Computed values

DFT-r2SCAN run on columbite titania finished: unit cell volume = 122.6 Å³, number of formula units Z = 4
DFT-PBEsol run on InGaN2 (R-3m, no. 166) finished: unit cell volume (hexagonal axes) = 134.5 Å³, number of formula units Z = 3